DFT results

formula  symmetry  system  theory  remark  result  experiment
Ag$_{2}$Se  #225  -  r2SCAN  -  states at the Fermi level per eV per atom of its element (Ag 4d) 0.008; states at the Fermi level per eV per atom of its element (Se 4p) 0.038  -
BO$_{8}$Si$_{3}$Tl  #2  -  r2SCAN  -  electrons per atom (filled shells, B 2p) 1.1; band centre from the valence band top (filled shells, B 2p) -5.65 eV; electrons per atom (filled shells, O 2p) 5.1; band centre from the valence band top (filled shells, O 2p) -3.24 eV  -
CoPt$_{2}$Ti$_{3}$  #123  -  r2SCAN  -  mean Bader charge (Ti) 1.38 e; mean Bader charge (Co) -1.27 e; mean Bader charge (Pt) -1.44 e  -
PtSi$_{3}$Y$_{3}$  #12  -  r2SCAN  -  calculated band gap with spin-orbit coupling 0.00 eV  -
film of Cr$_{3}$La on a-Al$_{2}$O$_{3}$  -  -  r2SCAN  a learned potential made the glass  work function of the parted electrode 2.637 eV; unrelaxed work of separation 2.039 J/m²  -
Cs$_{16}$F$_{15}$I  #225  -  HSEsol  -  calculated band gap 6.52 eV  -
B$_{6}$Ba  #221  -  HSE06  -  lattice constant a 4.256 Å  a = 4.271 Å (CaB6 type, 300 K, X-ray diffraction)
CuIn$_{2}$Te$_{4}$  #12  -  r²SCAN+rVV10  -  elastic constant (C11) 63.8 GPa; elastic constant (C12) 17.7 GPa; elastic constant (C13) 19.5 GPa; elastic constant (C22) 80.0 GPa; elastic constant (C23) 23.2 GPa; elastic constant (C33) 58.1 GPa  -
B$_{2}$Ta$_{3}$  #127  In$_\text{Ta}$ (12-fold site), site fraction 1/18  PET-OMat-S (machine-learned potential)  -  substitution energy 2.12 eV  -
O$_{3}$PtZn  #148  -  r2SCAN  -  formation energy -1.01 eV/atom  -
ClCs$_{2}$F  #166  -  r²SCAN+rVV10  -  hole mass (in the ab plane) 6.7 m_e; hole mass (along c) 22 m_e  -
C12H9InO6  Pmc21  -  r²SCAN+rVV10  -  gap slope with pressure -201 meV/GPa; calculated gap slope with log volume 4.57 eV; calculated least direct gap slope with log volume 4.55 eV; hydrostatic bulk modulus 22.8 GPa  -
MgScYZn  #99  -  r2SCAN  -  energy above hull 34 meV/atom; cohesive energy 3.06 eV/atom; density 4.04 g/cm³  -
C$_{2}$PSnZr$_{4}$  #187  -  r2SCAN  -  interband ε2 (3 eV) 12; interband ε2 (5 eV) 9.2  -
Ba$_{3}$Ni$_{2}$Sr  #12  -  r²SCAN+rVV10  -  states at the Fermi level per eV per atom of its element (Ba 5d) 0.63; states at the Fermi level per eV per atom of its element (Sr 4d) 0.44; states at the Fermi level per eV per atom of its element (Ni 3d) 0.41  -
Bi$_{4}$S$_{5}$Se  #12  -  r²SCAN+rVV10  -  gap slope with pressure -86.2 meV/GPa; calculated gap slope with log volume 2.30 eV; calculated least direct gap slope with log volume 2.66 eV; hydrostatic bulk modulus 26.7 GPa  -
NaLiHgSe2  No. 12  -  r²SCAN+rVV10  -  quadrupole coupling size (Li) 0.135 MHz; highest NQR line (Li) 0.068 MHz  -
Br$_{12}$MnSc$_{7}$  #148  -  HSE06  -  calculated band gap 0.29 eV  -
Al$_{10}$Ba$_{3}$O$_{20}$Pd  #12  -  HSE06  -  calculated band gap 3.96 eV  -
AgGaSeTe  #24  holes  HSE06+SOC  -  highest power factor over relaxation time (300 K) 6.0 ×10¹⁰ W/(m K² s); highest power factor over relaxation time (600 K) 19 ×10¹⁰ W/(m K² s); highest power factor over relaxation time (900 K) 32 ×10¹⁰ W/(m K² s)  -
Ga$_{7}$Ir$_{5}$Y$_{6}$  #193  -  r2SCAN  -  states at the Fermi level per eV per atom of its element (Y 4d) 0.60; states at the Fermi level per eV per atom of its element (Ir 5d) 0.35; states at the Fermi level per eV per atom of its element (Ga 4s) 0.021; states at the Fermi level per eV per atom of its element (Ga 4p) 0.37  -
Hf2Ru6B  Fm-3m  -  r2SCAN  -  nearest neighbours (Ru–B) 2.09 Å; nearest neighbours (Hf–Ru) 2.83 Å  -
Mo$_{2}$Ta  #164  -  r2SCAN  -  field gradient Vzz (Ta) -0.39 ×10²¹ V/m²; field gradient's asymmetry (Ta) 0.00; quadrupole coupling size (Ta) 29.8 MHz; highest NQR line (Ta) 6.39 MHz  -
Be$_{2}$K$_{2}$Na$_{4}$O$_{5}$  #136  Ba$_\text{K}$, at the chemical potential limit most favorable to the defect  r²SCAN with HSE06 band edges  further charges may be stable  formation energy with Fermi level at valence band top (charge +1) -2.39 eV; formation energy with Fermi level at valence band top (charge 0) 1.61 eV  -
GaRu$_{5}$Ti$_{6}$  #71  -  r2SCAN  -  nearest neighbours (Ti–Ru) 2.64 Å; nearest neighbours (Ti–Ga) 2.69 Å  -
GaOPZn  #26  -  BEEF-vdW  -  density of states within about 0.4 eV of the Fermi level 0.118 states/eV per atom  -
RbGdMnTe3  Cmcm  -  r²SCAN+rVV10  -  volume 34.7 Å³/atom  -
cubic double perovskite Ba$_{2}$CaMoO$_{6}$  -  V$_\text{Mo}^{0}$, μ_Mo at the Mo-rich limit  r2SCAN  -  unrelaxed formation energy 17.94 eV; change of net moment 2 μB  -
CeHf$_{6}$N$_{3}$O$_{9}$  #1  V$_\text{N}^{0}$  r2SCAN  -  change of the net moment by a vacancy 1 μB  -
AsBi$_{2}$Hf$_{4}$P  #164  -  r2SCAN  -  elastic constant (C11) 169 GPa; elastic constant (C12) 79.4 GPa; elastic constant (C13) 91.2 GPa; elastic constant (C33) 192 GPa; elastic constant (C44) 103 GPa; elastic constant (C14) -4.5 GPa  -
PdPt$_{2}$Zn  #123  -  r2SCAN  -  mean Bader basin volume (Pd) 14.4 Å³; mean Bader basin volume (Pt) 17.2 Å³; mean Bader basin volume (Zn) 9.8 Å³  -
InPd$_{4}$Pt$_{2}$  #12  -  r2SCAN  -  interband ε2 (0.5 eV) 142; interband ε2 (0.75 eV) 112; interband ε2 (1 eV) 67; interband ε2 (1.25 eV) 43; interband ε2 (1.5 eV) 31; interband ε2 (2 eV) 19  -